First-principles data

- FeIn3Ti2O10 [P21]: r2SCAN+U largest d33 over all crystal orientations 1.9 pC/N, piezoelectric coefficient e33 along the direction of its maximum 0.25 C m⁻², highest e31,f of a substrate-clamped film 0.50 C m⁻², hydrostatic piezoelectric coefficient dh 0.7 pC/N, lowest principal piezoelectric d coefficient (E ∥ polar axis) -1.4 pC/N, maximum shear piezoelectric coefficient 2.9 pC/N